Calculated properties

## Pd5B (P21/c), (110)-oriented surface
r2SCAN results
remark: on (110), O next to B, H to Pd
barrier to splitting gaseous H2O in r2SCAN: 0.20 eV
barrier to splitting adsorbed H2O in r2SCAN: 0.88 eV
transition-state energy for splitting H2O in r2SCAN: 0.197 eV
energy of H2O's fragments side by side in r2SCAN: -0.75 eV